Crystal  Theory  Shortest interatomic distance across the interface [Å]  Potential step due to the interface dipole [eV]
Fm-3m Al(100) on Amm2 BaTiO3(100)  r2SCAN+rVV10  1.87  0.01